Within DFT (r2SCAN), Sc4GeSbSe2 (P2/m, no. 10) is found to have an electronic density of states N(EF) with SO coupling of 0.27 per eV per atom.
La6Ir2O (P21/c, no. 14) was studied in DFT (r2SCAN), where its electronic density of states N(EF) with SO coupling equals 0.73 per eV per atom and its cohesive energy with SOC equals 5.42 eV/atom.
Within DFT (r2SCAN), Pt4Zn4Ga3 (Immm, no. 71) is found to have an electronic density of states N(EF) with SO coupling of 0.34 per eV per atom.
CsNaIn2Bi2 (P-3m1, no. 164) was studied in r²SCAN+rVV10, where its electronic density of states N(EF) with SO coupling equals 0.21 per eV per atom.
Within DFT (r2SCAN), WCr (Pm-3m, no. 221) is found to have an electronic density of states N(EF) with SO coupling of 0.42 per eV per atom and a cohesive energy with SOC of 5.39 eV/atom.
YCuSn3 (Pbcm) was studied in DFT (r2SCAN), where its electronic density of states N(EF) with SO coupling equals 0.44 per eV per atom.
Within DFT (r2SCAN), SrAu2Al5 (Immm) is found to have an electronic density of states N(EF) with SO coupling of 0.26 per eV per atom.
Within DFT (r2SCAN), Y3Rh2AuZn3 (P-62m, no. 189) is found to have an electronic density of states N(EF) with SO coupling of 0.46 per eV per atom.